Calculated properties

At the PBEsol level, 2H-GeC (at 4.5 GPa) shows an electron effective mass of 0.33 mₑ.

At the r2SCAN level, Be$_{3}$RaO$_{4}$ (P$\bar{6}$2c) shows an electron effective mass of 0.43 mₑ.

According to PBE+D3, a free-standing 2D crystal of Ga$_{3}$InSe$_{4}$ (Cm) (1 layer) has an electron effective mass of 0.16 mₑ.

At the PBEsol level, ScYP$_{2}$O$_{8}$ (I$\bar{4}$m2) shows an electron effective mass of 3.04 mₑ.

According to LDA, PbHCl (P4/nmm) (on the lattice of PbFCl) has an electron effective mass of 0.24 mₑ.

At the PBEsol level, Zn$_{2}$MgS$_{2}$Te (P3m1) shows an electron effective mass of 0.15 mₑ.

According to PBE, HgSr$_{2}$B$_{2}$O$_{6}$ (R$\bar{3}$m) has an electron effective mass of 0.36 mₑ.

At the PBE level, ZnAgPS$_{4}$ (I$\bar{4}$) shows an electron effective mass of 0.35 mₑ.

According to PBEsol, InP (at 2 GPa) has an electron effective mass of 0.06 mₑ. Experimentally, InP (F-43m) at ambient pressure has an electron mass of 0.078 m_e (Γ valley).

At the r2SCAN level, antiperovskite K$_{3}$OI shows an electron effective mass of 0.35 mₑ.

According to r2SCAN, MgCd2Te3 (I-4m2) has an electron effective mass of 0.13 mₑ.

At the PBE+D4 level, AlAs shows an electron effective mass of 0.32 mₑ. Experiment gives it an electron mass of 0.71 m_e (low temperature).

According to PBE, InY$_{2}$N$_{3}$ (P$\bar{3}$m1) (on the lattice of Sc2InN3) has an electron effective mass of 0.39 mₑ.

At the SCAN level, PbGeSiO$_{6}$ (P2) shows an electron effective mass of 0.71 mₑ.

According to r2SCAN+rVV10, vacancy-ordered double perovskite PtRb$_{2}$Br$_{6}$ (Fm$\bar{3}$m) has an electron effective mass of 0.49 mₑ.

At the LDA level, rorisite (CaFCl) (P4/nmm) (-1.5% biaxial strain in the (001) plane) shows an electron effective mass of 0.63 mₑ.